Ag4Sr3Ba2 [P2_1/c]; DFT (r2SCAN); electronic DOS at the Fermi energy: 0.64 per eV per atom
MgAgGa [Pmma]; DFT (r2SCAN); electronic DOS at the Fermi energy: 0.30 per eV per atom
SnIn2Au3 [P2_1/m]; DFT (r2SCAN); electronic DOS at the Fermi energy: 0.36 per eV per atom
Nd3Ir4Sn13 [Pm-3n]; DFT (r2SCAN); electronic DOS at the Fermi energy: 0.34 per eV per atom
Cu4SrSb2 [R-3m]; DFT (r2SCAN); electronic DOS at the Fermi energy: 0.28 per eV per atom
FeIr3 [Pmmn]; DFT (r2SCAN); electronic DOS at the Fermi energy: 0.70 per eV per atom
Au4PtMn2 [C2/m]; DFT (r2SCAN); electronic DOS at the Fermi energy: 0.31 per eV per atom
CaPtZn [P63/mmc]; DFT (r2SCAN); electronic DOS at the Fermi energy: 0.36 per eV per atom
LaMgAuSi2 [I-4m2]; DFT (r2SCAN); electronic DOS at the Fermi energy: 0.28 per eV per atom
IrAg3Cl7 [Cm]; r2SCAN+rVV10; electronic DOS at the Fermi energy: 0.44 per eV per atom
ZnY [Cmcm]; DFT (r2SCAN); electronic DOS at the Fermi energy: 0.87 per eV per atom
AuY7S5 [Cmcm]; DFT (r2SCAN); electronic DOS at the Fermi energy: 0.50 per eV per atom
Rh3Ni2Fe3 [Immm]; DFT (r2SCAN); electronic DOS at the Fermi energy: 0.40 per eV per atom
GaPtMo3N [P2_13]; DFT (r2SCAN); electronic DOS at the Fermi energy: 0.57 per eV per atom
Pd2Te3 [R-3c]; r2SCAN+rVV10; electronic DOS at the Fermi energy: 0.48 per eV per atom
BaPdInGe2 [I4mm]; DFT (r2SCAN); electronic DOS at the Fermi energy: 0.34 per eV per atom
Fe6ZrGe6 [Immm]; DFT (r2SCAN); electronic DOS at the Fermi energy: 0.36 per eV per atom
SnPd2La2P [P-6m2]; DFT (r2SCAN); electronic DOS at the Fermi energy: 0.41 per eV per atom
Y5S4 [R-3m]; DFT (r2SCAN); electronic DOS at the Fermi energy: 0.52 per eV per atom
InZrSc2O [P4/mmm]; DFT (r2SCAN); electronic DOS at the Fermi energy: 0.65 per eV per atom
Sn2Ga2Zn [P4/mbm]; DFT (r2SCAN); electronic DOS at the Fermi energy: 0.41 per eV per atom
Pd5Bi3 [Cmcm]; DFT (r2SCAN); electronic DOS at the Fermi energy: 0.52 per eV per atom
Ga2Tl2Te3 [C2/m]; r2SCAN+rVV10; electronic DOS at the Fermi energy: 0.014 per eV per atom
dicopper sulfide (Cu2S) [P2_1]; DFT (r2SCAN); electronic DOS at the Fermi energy: 0.014 per eV per atom
Fe3Mo2Si [P6_3/mmc]; DFT (r2SCAN); electronic DOS at the Fermi energy: 0.50 per eV per atom
AgTiHf2C [P4/mmm]; DFT (r2SCAN); electronic DOS at the Fermi energy: 0.40 per eV per atom
SnGaSr2 [P2_1/m]; DFT (r2SCAN); electronic DOS at the Fermi energy: 0.47 per eV per atom
Ga11CuCo4 [P2/m]; DFT (r2SCAN); electronic DOS at the Fermi energy: 0.29 per eV per atom
AlGd2Ge2 [C2/c]; DFT (r2SCAN); electronic DOS at the Fermi energy: 0.22 per eV per atom